First-principles data

With DFT-r2SCAN, we obtain for SnNb3Se3 (#176) a V/N of 21.4 Å³/atom.